DFT results

formula & functional & dimensionless Fröhlich parameter α (electrons) & binding energy of the large electron polaron [meV] & effective mass of the large electron polaron [mₑ] & dimensionless Fröhlich parameter α (holes) & large-polaron binding energy E$_p$ (holes) [meV] \\
\hline
chalcopyrite-type CuPN$_2$ & r2SCAN+rVV10 & 0.51 & 52.3 & 0.455 & 1.33 & 138.6 \\